[r²SCAN] TaFe2B (space group Cmcm, no. 63) (remark: other calculations of this phase find no net moment): total magnetic moment = 3.50 μB per formula unit
[r²SCAN] KLaF4 (space group I41/amd): total magnetic moment = 0.00 μB per formula unit
[r²SCAN] alpha-dicobalt silicate (remark: the magnetic order is undecided): total magnetic moment = 0.00 μB per formula unit
[PBEsol] LaCu3BeSi (space group P-6m2, no. 187): total magnetic moment = 0.00 μB per formula unit
[r²SCAN] Ag5F (space group P-3m1): total magnetic moment = 0.00 μB per formula unit
[r²SCAN+rVV10] Tl4SrTeSe2 (space group I4/mcm, no. 140): total magnetic moment = 0.00 μB per formula unit
[r²SCAN+rVV10] yttrium(III) fluoride (space group P63/mmc, no. 194): total magnetic moment = 0.00 μB per formula unit
[r²SCAN] Mn2GaS4 (space group Fd-3m, no. 227): total magnetic moment = 8.97 μB per formula unit
[r²SCAN] Mg2Ni2H3 (space group R-3m): total magnetic moment = 0.00 μB per formula unit
[r²SCAN] La2ZrV2N6 (space group Ccce, no. 68): total magnetic moment = 0.00 μB per formula unit
[r²SCAN] ScHfGe4 (space group Amm2): total magnetic moment = 0.00 μB per formula unit
[r²SCAN] WNi8 (space group I4/mmm): total magnetic moment = 1.63 μB per formula unit
[r²SCAN+rVV10] TiSn6F16 (space group C2/c): total magnetic moment = 0.00 μB per formula unit
[PBE] YMgAg (space group P-62m, no. 189): total magnetic moment = 0.00 μB per formula unit
[PBEsol] Sc2BSe (space group P63/mmc, no. 194): total magnetic moment = 0.00 μB per formula unit
[r²SCAN] Nb2In2C (space group P-3m1, no. 164): total magnetic moment = 0.00 μB per formula unit
[r²SCANh] beta-zinc molybdenum oxide: total magnetic moment = 0.00 μB per formula unit
[WC] Co2AuCuN (space group P4/mmm) (remark: not the ground state): total magnetic moment = 0.00 μB per formula unit
[PBEsol] nickel tantalate (space group P-421m, no. 113) (remark: another spin order may be lower): total magnetic moment = 2.00 μB per formula unit
[r²SCAN] ZnAlAsS (space group Pmn21, no. 31): total magnetic moment = 0.00 μB per formula unit
[r²SCAN] Tm2Cu2Hg (space group P4/mbm) (remark: 4f moments left out): total magnetic moment = 0.17 μB per formula unit
[r²SCAN0] LuHf7O16 (space group Fm-3m, no. 225): total magnetic moment = 0.00 μB per formula unit
[LDA] MgFeF4 (space group Cmmm, no. 65) (remark: other calculations of this phase find no net moment): total magnetic moment = 4.00 μB per formula unit
[r²SCAN+U] MnGeF4 (space group Pmn21, no. 31): total magnetic moment = 0.00 μB per formula unit